At the r2SCAN meta-GGA level, tetragonal barium molybdenum oxide BaMoO4 [I4_1/amd, no. 141] shows a 1D u_rms(Ba) at 298 K of 0.121 Å, a 1D u_rms(Mo) at 298 K of 0.118 Å and a 1D u_rms(O) at 298 K of 0.155 Å. According to r2SCAN+rVV10, the (110) surface of In3GaSb4 [P-43m] (ending in InGaSb2 over Sb, from the bulk band edges) has a surface IP of 4.7 eV. At the r2SCAN shifted to the HSE06 gap level, orthorhombic strontium copper hydride SrCuH3 [Cmc2_1, no. 36] shows a refractive index at 589 nm for light polarized along a of 2.48, a nb(589 nm) of 2.47 and a refractive index along the c axis at 589 nm of 2.58. According to r2SCAN+rVV10, monoclinic lanthanum cobalt palladium iodide La4CoPdI2 [P2/m, no. 10] has a plasma energy ħω_p of 2.26 eV, a √⟨v_F²⟩ of 3.19 ×10⁵ m/s, a ρ0 × λ of 33.2 ×10⁻¹⁶ Ω m², a lowest plasma frequency ωp of 0.76 eV, a maximum Drude plasma frequency of 3.52 eV and a product of resistivity and electron mean free path along the most favourable axis of 13.9 ×10⁻¹⁶ Ω m². According to r2SCAN meta-GGA, orthorhombic YFe2Al3 intermetallic [Cmcm, no. 63] has a mean Bader charge on yttrium atoms of 1.59 e, a mean Bader charge on iron atoms of -1.97 e and a mean Bader charge on aluminum atoms of 0.78 e. At the r2SCAN meta-GGA level, monoclinic MoRh2Pt4 intermetallic [C2/m, no. 12] shows a real relative permittivity (n² − k²) at 633 nm of -24 and an imaginary part of the dielectric function at 633 nm of 44. According to r2SCAN+rVV10, monoclinic calcium silver bismuth antimonide Ca2Ag2BiSb [Pm, no. 6] has a volume per atom of 26 Å³/atom. At the r2SCAN + SOC level, orthorhombic indium sulfide In2S3 [Pbam, no. 55] shows a spin splitting of the valence band of 0.00 meV, a valence-band spin-splitting constant of 0.00 eV Å, a CB spin splitting of 0.00 meV and a k-linear conduction-band spin-splitting coefficient of 0.00 eV Å. According to r2SCAN meta-GGA, monoclinic Ba6RhZn2 intermetallic [P2_1/c, no. 14] has a magnetic moment at the Zn site of -0.08 μ_B. At the r2SCAN meta-GGA level, monoclinic sodium magnesium zirconium sulfide Na2MgZrS4 [P2/m, no. 10] shows a mean Bader charge on sodium atoms of 0.86 e, a mean Bader charge on magnesium atoms of 1.71 e, a mean Bader charge on zirconium atoms of 2.24 e and a mean Bader charge on sulfur atoms of -1.42 e. At the DD-r2SCANH with spin-orbit coupling level, rhombohedral gallium telluride GaTe [R3m, no. 160] shows an excess of the smallest direct bandgap over the fundamental bandgap at the DD-r2SCANH level of 0.34 eV. According to GGA-PBEsol, tetragonal Ca4PBiO [I4mm, no. 107] (remark: doubtful) has a direction-averaged optical dielectric constant of 9.462 and a long-wavelength index of refraction (isotropic average) of 3.076. According to optB88-vdW, trigonal NbHfSi2C4 [P3m1, no. 156] (-0.75% biaxial strain parallel to (0001)) has a near-Fermi-level density of states (DOS, window half-width ≈ 0.2 eV) of 0.379 states/eV per atom, an E_strain of 1.562 meV atom⁻¹ and a mean in-plane stress (negative in compression) of -2.604 GPa. According to HSE06 with spin-orbit coupling, rhombohedral Bi4Po2S [R-3m, no. 166] has a SOC-included electronic gap at the HSE06 level of 0.00 eV, a signed inversion gap at the HSE06 level (positive if normal, negative if inverted) of -0.44 eV and a topological gap (HSE06) of 0.00 eV. At the r2SCAN + SOC level, CB electrons in monoclinic Sr(IO3)2·H2O [C2/c, no. 15] shows a S at carrier concentration 1e+18 cm⁻³ and T = 300 K of -589 μV/K, a S at carrier concentration 1e+19 cm⁻³ and T = 300 K of -392 μV/K, a S at carrier concentration 1e+20 cm⁻³ and T = 300 K of -206 μV/K and a S at carrier concentration 1e+21 cm⁻³ and T = 300 K of -68 μV/K. At the r2SCAN meta-GGA level, Ni5Cu5Zn2 [C2/m] shows a zz component of the Zn electric-field-gradient tensor in its principal axis system of 1.30 ×10²¹ V/m², an asymmetry parameter η of the Zn EFG tensor of 0.74, an absolute value of the nuclear quadrupole coupling constant of zinc of 3.82 MHz and a frequency of the uppermost Zn NQR line of 1.06 MHz. According to r2SCAN meta-GGA, trigonal Sc2O2Te [P-3m1, no. 164] has an E_f of -3.0 eV atom⁻¹. At the r2SCAN with HSE06 band edges level, Te vacancy in Zn8TeSe7 [F-43m] (in the growth that favours it most) (remark: further charges may be stable) shows an E_f(q = +2, EF = E_VBM) of -0.31 eV and an E_f(q = 0, EF = E_VBM) of 1.96 eV. At the r2SCAN+rVV10 level, C7H4N2O2Se [P21] shows a Pugh ratio (K/G) of 2.45, a P-wave velocity VP of 3.25 km/s, a shear sound velocity of 1.67 km/s, an average sound velocity of 1.87 km/s, a θD of 246 K and a minimal lattice thermal conductivity (k_min) of 0.72 W/mK. At the r2SCAN meta-GGA level, PdIr2F9 [P321] shows a fractional change in magnetic moment per fractional change in volume of 0.03 and a K of 31.3 GPa. At the HSEsol+SOC level, Ca3MgO [Pm-3m] shows a near-Fermi-level density of states (DOS, window half-width ≈ 0.2 eV) of 0.398 states/eV per atom. According to TASK, orthorhombic copper magnesium indium sulfide CuMg2InS4 [Pmn2_1, no. 31] has a calculated difference between the minimum direct gap and the fundamental gap with the TASK functional of 0.00 eV. According to DD-RSH-CAM with spin-orbit coupling, YS2 [C2/m] has a calculated Eg of 3.2 eV. At the r2SCAN meta-GGA level, monoclinic HfCa3Si2O9 [P2_1/c, no. 14] shows an E_coh with spin-orbit coupling of 6.56 eV atom⁻¹.